{"formula": "Y₂RhAgGa₄", "sg": "Amm2, No. 38", "xc": "r2SCAN meta-GGA", "number of 4d electrons per yttrium atom in filled states": 2.1, "yttrium 4d band centre (filled states only, Fermi level at zero) [eV]": -2.43, "number of 4d electrons per rhodium atom in filled states": 8.4, "rhodium 4d band centre (filled states only, Fermi level at zero) [eV]": -2.30, "number of 4d electrons per silver atom in filled states": 9.6, "silver 4d band centre (filled states only, Fermi level at zero) [eV]": -5.70}